When Sn2HgPbSe4 (Cccm) is calculated with PBEsol, the unit cell volume (Z = 4) is 830.3 Å³ and the volume per atom is 25.95 Å³. We ran r2SCAN on Pd3NiSr2 (R-3m) and found that its unit cell volume (hexagonal axes) is 347.8 Å³ and its number of formula units Z is 3. We ran PBEsol on Nb3PS6 (P21/m) and found that its unit cell volume is 347.8 Å³ and its number of formula units Z is 2. When Ti3HfO8 (Immm) is calculated with PBE+U+D3(BJ), the unit cell volume is 266.1 Å³, the number of formula units Z is 2 and the volume per atom is 11.09 Å³.